compound & symmetry & method & (ρλ)_max (worst transport axis) [×10⁻¹⁶ Ω m²] \\
\hline
Ni$_2$Pd$_5$Cu & No. 139 & r2SCAN & 13.1 \\
La$_4$SnAsSe$_2$ & No. 10 & r²SCAN+rVV10 & 31.6 \\
Nb$_5$GaSi$_2$ & No. 140 & r2SCAN & 31.1 \\
Ni$_5$CuAl$_6$ & No. 65 & r2SCAN & 10.3 \\
CaPd2GaGe & P4/nmm & r2SCAN & 17.5 \\
Ta$_2$MnRu$_3$ & No. 123 & r2SCAN & 88.8 \\
Ti2AuC & R-3m & r2SCAN & 24.0 \\
ZrW6Mo5 & Immm & r2SCAN & 11.7 \\